Compound	Symmetry	Functional	Result
AgCd2AlTe4	I-42m	PET-MAD-S 1.6+D3(BJ) (machine-learned potential)	volume of the conventional unit cell (16 atoms) 516.1 Å³; volume per atom 32.25 Å³
MoGe	P213	MACE-MPA-0 (machine-learned potential)	volume of the conventional unit cell 125.2 Å³; number of atoms in the cell 8
hexagonal Pt2Zn4GaSi	P-6m2	GGA-PBEsol	volume of the conventional unit cell 121.2 Å³; number of formula units Z 1
tetragonal KSrCl3	P4/mbm	r²SCAN	volume of the conventional unit cell (Z = 2) 331.3 Å³; volume per atom 33.13 Å³
tetragonal NaAgB2S4	I422	GGA-PBEsol	volume of the conventional unit cell 250.0 Å³; number of formula units Z 2
orthorhombic Sc2AgGa3	Pmm2	r²SCAN	volume of the conventional unit cell (6 atoms) 107.9 Å³
orthorhombic C2H6Te2	P2_12_12_1	rVV10	volume of the conventional unit cell 565.9 Å³; number of formula units Z 4; volume per atom 14.15 Å³
Hf3Si2	P4/mbm	r2SCAN+SOC	volume of the conventional unit cell 178.9 Å³; number of atoms in the cell 10
cubic AuGa3	Fm-3m	PET-OMAD-S (machine-learned potential)	volume of the conventional unit cell 278.3 Å³; number of atoms in the cell 16
orthorhombic In5As2PSO2	Pmm2	GGA-PBEsol	volume of the conventional unit cell 281.3 Å³; number of atoms in the cell 11; volume per atom 25.57 Å³
V2SeS	C2/m	MACE-MPA-0 (machine-learned potential)	volume of the conventional unit cell 240.1 Å³; number of atoms in the cell 16; volume per atom 15.01 Å³
SrPdFeP2	F222	PET-OMat-S (machine-learned potential)	volume of the conventional unit cell 366.0 Å³; number of atoms in the cell 20
Hg4S2SeTe	Cm	MACE-MPA-0 (machine-learned potential)	volume of the conventional unit cell 488.9 Å³; number of formula units Z 2
rhombohedral Fe2Ru4AlGe	R-3m	r²SCAN	volume of the conventional unit cell (hexagonal axes, Z = 3) 315.6 Å³
tetragonal Zr2VPd	P4/mmm	r²SCAN	volume of the conventional unit cell 74.24 Å³; number of atoms in the cell 4
rhombohedral Ca2HgO3	R-3m	HSE	volume of the conventional unit cell (hexagonal axes, Z = 3) 290.1 Å³; volume per atom 16.12 Å³